DFT results

crystal & space group & method & result \\
\hline
gold zinc gallium selenide (AuZnGaSe₃) & No. 8 & PBEsol & cell volume 282.8 Å³; number of atoms in the cell 12 \\
ZrV5CN5 & P3m1 & PET-MAD-S 1.6 (machine-learned potential) & cell volume (12 atoms) 109.7 Å³ \\